Calculated properties

When ruthenium (+3% strain applied along the [0001] axis) is calculated with DFT (r2SCAN), the minimum optical phonon frequency ω_min at the Γ point (imaginary modes negative) is 183.8 cm⁻¹. We ran DFT (r2SCAN) on Th₂H₂Se₃ in Immm and found that its electron DOS effective mass is 1.3 m₀, its conduction band effective density of states Nc at 300 K is 3.9e+19 cm^-3, its energy offset of the second conduction band from the first is 0.30 eV, its mh is 0.35 m₀, its hole DOS effective mass is 0.44 m₀ and its effective DOS Nv (T = 300 K) is 7.2e+18 cm^-3. We ran DFT (r2SCAN) on LaCo2Sb2 in P4/nmm (remark: metallic, and in good metals electrons carry most of the heat) and found that its bulk-to-shear modulus ratio is 2.17, its longitudinal elastic wave velocity (vl) is 4.55 km s⁻¹, its shear wave velocity is 2.43 km s⁻¹, its Debye-averaged speed of sound is 2.72 km s⁻¹, its Debye temperature is 298 K and its glass limit of κ_lat is 0.71 W m⁻¹ K⁻¹. We ran r2SCAN+rVV10 on C₁₂H₁₂CoN₁₀O₂S₂ in P2₁/c and found that its magnetic moment is 0.1 μ_B/atom. When K₂InF₅ in P4/mmm is calculated with optB88-vdW (remark: doubtful), the hole effective mass mh* harmonically averaged over directions is 3.516 m₀. When CaMgF₄ in Cmc2₁ is calculated with DFT (r2SCAN), the closest Mg–F contact distance is 1.92 angstrom and the closest Ca–F contact distance is 2.29 angstrom. When La2Se2S in Ibam is calculated with r2SCAN+rVV10, the La-site Vzz is -10.3 ×10²¹ V/m², the ηQ(La) is 0.36, the La quadrupolar coupling constant CQ (absolute value) is 51.1 MHz, the maximum lanthanum nuclear quadrupole resonance (NQR) frequency is 10.8 MHz, the Se-site Vzz is -5.34 ×10²¹ V/m² and the ηQ(Se) is 0.86. When La₆SiP₂S₃ in C2/m is calculated with r2SCAN+rVV10, the elastic stiffness constant C46 is -10.0 GPa. We ran rVV10 on Ta₂Se in P4/nmm (-2.4% [110] uniaxial strain, lateral dimensions fixed) and found that its minimum optical phonon frequency ω_min at the Γ point (imaginary modes negative) is 45.09 cm⁻¹. When C on Si's site next to a vacancy of O in alpha-quartz SiO2 in P3221 is calculated with hybrid DFT (HSE06) (remark: C_Si–v_O(0) may not be converged; C_Si–v_O(0) has rearranged away from the named sites), the E_bind (energy cost of separating the pair) for C_Si× + V_O× ⇌ (C_Si–V_O)× is 0.62 eV. We ran r2SCAN with HSE06 band edges on Na on C's site in C in Fd-3m and found that its ZPL position for hole capture by a center of charge -1 is 3.40 eV, its Franck–Condon relaxation energy on hole trapping by the -1 charge state is 0.13 eV, its average phonon energy for hole capture in charge state -1 is 112 meV, its lower bound to the Huang-Rhys S factor for hole capture at a centre in charge state -1 is 1.2, its classical barrier height Eb for nonradiative h⁺ capture at q = -1 is 19.87 eV and its peak emission energy Eem for hole capture at charge -1 (if radiative) is 3.27 eV. When BaCd in Pm-3m is calculated with DFT (r2SCAN), the mean Bader atomic volume of barium is 32.5 Å^3 and the mean Bader atomic volume of cadmium is 43.7 Å^3. When electrons in lanthanum dititanate in P2₁ is calculated with r2SCAN+SOC, the (S²σ/τ)_max at T = 300 K is 5.1 ×10¹⁰ W/(m K² s), the (S²σ/τ)_max at T = 600 K is 13 ×10¹⁰ W/(m K² s) and the (S²σ/τ)_max at T = 900 K is 15 ×10¹⁰ W/(m K² s). When PtAsS in P2₁3 is calculated with DFT (r2SCAN), the plasma frequency is 3.16 eV, the √⟨v_F²⟩ is 3.40 ×10⁵ m/s and the λ × ρ0 is 18.8 ×10⁻¹⁶ Ω m². We ran DFT (r2SCAN) on Li₂Ag₂ZnF₆ in C2/m and found that its energy above hull (E_hull) is 30 meV/atom, its cohesive energy Ec is 3.68 eV/atom and its ρ is 5.16 g/cc. When a (001)-oriented surface of AgHg₂GaSe₄ in I-42m is calculated with RPBE (remark: relaxed again to a volume 10% larger than its try's), the RPBE-calculated carbon adsorption energy ΔE_C* is 5.14 eV.